DFT results

MoRh$_4$Ir [Cmmm] by r²SCAN => mean net atomic charge of Mo from Bader analysis 1.14 e, mean net atomic charge of Rh from Bader analysis -0.17 e, mean net atomic charge of Ir from Bader analysis -0.47 e
Y$_5$Ni$_2$In$_4$ [Pbam] by r²SCAN => mean net atomic charge of Y from Bader analysis 1.49 e, mean net atomic charge of Ni from Bader analysis -1.42 e, mean net atomic charge of In from Bader analysis -1.15 e